First-principles data

r2SCAN predicts that monoclinic Sc4CTe2S (space group P2/m, monoclinic) has an energy above the convex hull of 58 meV atom⁻¹, an atomisation energy per atom of 5.29 eV/atom, a D(E_F) of 0.39 per eV per atom, a bare Sommerfeld coefficient of 7.36 mJ/(mol K²), a mass density of 4.99 g/cm³ and a DFT+SOC formation energy of -1.385 eV/atom.

r2SCAN gives tetragonal MgHfNi2 (space group P4/mmm, tetragonal) an energy above the convex hull of 68 meV atom⁻¹, an atomisation energy per atom of 4.65 eV/atom, a D(E_F) of 0.61 per eV per atom, a bare Sommerfeld coefficient of 5.72 mJ/(mol K²), a mass density of 8.75 g/cm³ and a DFT+SOC formation energy of -0.314 eV/atom.

r2SCAN predicts that ScHf3Ru4 (space group Pmmm) has an energy above the convex hull of 0.0 meV atom⁻¹, an atomisation energy per atom of 6.87 eV/atom, a D(E_F) of 0.22 per eV per atom, a bare Sommerfeld coefficient of 4.16 mJ/(mol K²), a mass density of 12.23 g/cm³ and a DFT+SOC formation energy of -0.842 eV/atom.

r2SCAN gives monoclinic CaAu2In2 (space group P2_1/m, monoclinic) an energy above the convex hull of 38 meV atom⁻¹, an atomisation energy per atom of 3.31 eV/atom, a D(E_F) of 0.29 per eV per atom, a bare Sommerfeld coefficient of 3.45 mJ/(mol K²), a mass density of 9.38 g/cm³ and a DFT+SOC formation energy of -0.574 eV/atom.

r2SCAN predicts that tetragonal TiAg3Au12 (space group P4/mmm, tetragonal) has an energy above the convex hull of 35 meV atom⁻¹, an atomisation energy per atom of 3.50 eV/atom, a D(E_F) of 0.38 per eV per atom, a bare Sommerfeld coefficient of 14.2 mJ/(mol K²), a mass density of 16.32 g/cm³ and a DFT+SOC formation energy of -0.109 eV/atom.

r2SCAN predicts that tetragonal MnNiZn6 (space group P4/mmm, tetragonal) has an energy above the convex hull of 27 meV atom⁻¹, an atomisation energy per atom of 2.22 eV/atom, a D(E_F) of 0.36 per eV per atom, a bare Sommerfeld coefficient of 6.80 mJ/(mol K²) and a mass density of 7.95 g/cm³.

r2SCAN gives orthorhombic Ca6Cu2Al (space group Immm, orthorhombic) an energy above the convex hull of 39 meV atom⁻¹, an atomisation energy per atom of 2.75 eV/atom, a D(E_F) of 0.69 per eV per atom, a bare Sommerfeld coefficient of 14.58 mJ/(mol K²) and a mass density of 2.48 g/cm³.

r²SCAN+rVV10 predicts that Rb3Mg2PuBr9 (space group P-3m1) has an energy above the convex hull of 53 meV atom⁻¹, an atomisation energy per atom of 3.36 eV/atom, a D(E_F) of 0.05 per eV per atom, a bare Sommerfeld coefficient of 1.6 mJ/(mol K²), a mass density of 4.27 g/cm³ and a DFT+SOC formation energy of -1.790 eV/atom.

r2SCAN predicts that Sc2IrPt3Ge4 (space group P-4m2) has an energy above the convex hull of 109 meV atom⁻¹, an atomisation energy per atom of 5.54 eV/atom, a D(E_F) of 0.51 per eV per atom, a bare Sommerfeld coefficient of 12.1 mJ/(mol K²), a mass density of 11.13 g/cm³ and a DFT+SOC formation energy of -0.748 eV/atom.

r2SCAN predicts that tetragonal Ca2NiPd3Ga4 (space group P-4m2, tetragonal) has an energy above the convex hull of 44 meV atom⁻¹, an atomisation energy per atom of 3.91 eV/atom, a D(E_F) of 0.57 per eV per atom, a bare Sommerfeld coefficient of 13.5 mJ/(mol K²) and a mass density of 6.72 g/cm³.

r2SCAN gives tetragonal Mn2RuSn (space group I-4m2, tetragonal) an energy above the convex hull of 0.0 meV atom⁻¹, an atomisation energy per atom of 4.20 eV/atom, a D(E_F) of 0.34 per eV per atom, a bare Sommerfeld coefficient of 3.24 mJ/(mol K²), a mass density of 8.87 g/cm³ and a DFT+SOC formation energy of -0.196 eV/atom.

r2SCAN gives monoclinic Y2Ru2Sn2C (space group C2/m, monoclinic) an energy above the convex hull of 0.0 meV atom⁻¹, an atomisation energy per atom of 5.56 eV/atom, a D(E_F) of 0.52 per eV per atom, a bare Sommerfeld coefficient of 8.54 mJ/(mol K²), a mass density of 7.46 g/cm³ and a DFT+SOC formation energy of -0.569 eV/atom.

r²SCAN+rVV10 gives tetragonal Sr2LaGaO (space group P4/mmm, tetragonal) an energy above the convex hull of 50 meV atom⁻¹, an atomisation energy per atom of 4.24 eV/atom, a D(E_F) of 0.20 per eV per atom, a bare Sommerfeld coefficient of 2.40 mJ/(mol K²) and a mass density of 5.17 g/cm³.

r2SCAN gives tetragonal Y3AgZn2 (space group P4/mmm, tetragonal) an energy above the convex hull of 0.0 meV atom⁻¹, an atomisation energy per atom of 3.40 eV/atom, a D(E_F) of 0.79 per eV per atom, a bare Sommerfeld coefficient of 11.16 mJ/(mol K²) and a mass density of 6.08 g/cm³.

r2SCAN predicts that La2CoRhSi4 (space group Amm2) has an energy above the convex hull of 21 meV atom⁻¹, an atomisation energy per atom of 5.43 eV/atom, a D(E_F) of 0.49 per eV per atom, a bare Sommerfeld coefficient of 9.28 mJ/(mol K²) and a mass density of 6.16 g/cm³.

r2SCAN gives cubic DyTl (space group Pm-3m, cubic) (remark: 4f levels left out) an energy above the convex hull of 16 meV atom⁻¹, a D(E_F) of 0.69 per eV per atom, a bare Sommerfeld coefficient of 3.26 mJ/(mol K²), a mass density of 11.42 g/cm³ and a DFT+SOC formation energy of -0.498 eV/atom.